1. SnTi2PbO6 [Amm2], element: O: r2SCAN-L average ¹⁷O isotropic shielding -251 ppm, range of ¹⁷O NMR shieldings across sites 338 ppm